PET-OMat-S (machine-learned potential) predicts that Ga₃PAs₂ in Cm, #8 has a conventional cell volume of 273.7 Å³ and a number of atoms in the cell of 12.
r2SCAN+U predicts that VMnF₄ in Cmmm, #65 has a conventional cell volume of 154.4 Å³, a number of atoms in the cell of 12 and a volume per atom of 12.87 Å³.
r2SCAN predicts that AlZnAuSc in F4̄3m, #216 has a conventional cell volume of 269.4 Å³ and a number of atoms in the cell of 16.
r2SCAN predicts that La2Pt4InSi3 in P-4m2 has a conventional cell volume (Z = 1) of 193.3 Å³ and a volume per atom of 19.33 Å³.
r2SCAN+rVV10 gives TaBiLi₂O₆ in R3, #146 a conventional cell volume (hexagonal axes) of 326.4 Å³ and a number of atoms in the cell of 30.
r2SCAN gives NiZn₃Ru₄P₄ in P4̄3m, #215 a conventional cell volume of 166.8 Å³, a number of formula units Z of 1 and a volume per atom of 13.90 Å³.
PBEsol predicts that InAlO3 in P63/mmc has a conventional cell volume (10 atoms) of 109.1 Å³.
PBE0 gives SeCl4 in C2/c (remark: it relaxed far from the starting structure) a conventional cell volume (Z = 16) of 2889 Å³ and a volume per atom of 36.11 Å³.
HSE06+D3 gives C24H14N2O2Se2 in P21/c a conventional cell volume (88 atoms) of 942.9 Å³ and a volume per atom of 10.71 Å³.
r2SCAN predicts that VMn₂S₄ in C2/m, #12 (remark: doubtful) has a conventional cell volume of 248.4 Å³ and a number of formula units Z of 2.
PBEsol predicts that Mg₂SnO₄ (magnesium orthostannate) in P3̄m1, #164 has a conventional cell volume (14 atoms) of 168.8 Å³.
Stillinger-Weber (force field) predicts that hexagonal cadmium sulfide has a conventional cell volume (4 atoms) of 99.33 Å³.